Computed values

crystal; symmetry; theory; result
Na2LiAu3C6; R32; r2SCAN meta-GGA; cell volume (hexagonal axes, 36 atoms) 696.1 Å³
C2FeLaMo; I-4m2; GGA-PBEsol; "cell volume (Z = 2) 134.1 Å³; volume per atom 13.41 Å³"
CGeSi2; P-4m2; GFN1-xTB (tight binding); "cell volume 65.23 Å³; number of formula units Z 1"
La3Al15Zr5O37; Cc; MACE-MPA-0 (machine-learned potential); cell volume (240 atoms) 2763 Å³
Ir2RuW; P4/mmm; PET-OMat-S (machine-learned potential); "cell volume (Z = 1) 58.44 Å³; volume per atom 14.61 Å³"
CaLaPt2Si4; Amm2; HSE12; "cell volume 304.3 Å³; number of formula units Z 2; volume per atom 19.02 Å³"
NPRu; Cm; GGA-PBEsol; "cell volume 271.7 Å³; number of atoms in the cell 24"
hexagonal cadmium telluride; -; r2SCAN meta-GGA; cell volume (4 atoms) 140.2 Å³
Bi2EuIn2; P-3m1; GGA-PBEsol; "cell volume 158.7 Å³; number of formula units Z 1"
Na3BiAs6Se12; P-3; GGA-PBEsol; "cell volume 566.1 Å³; number of atoms in the cell 22"
In3GaTe2Se2; C2; r2SCAN meta-GGA; "cell volume 490.1 Å³; number of formula units Z 2; volume per atom 30.63 Å³"
Al2Ba2O6Yb; R-3m; r2SCAN meta-GGA; cell volume (hexagonal axes, Z = 9) 1552 Å³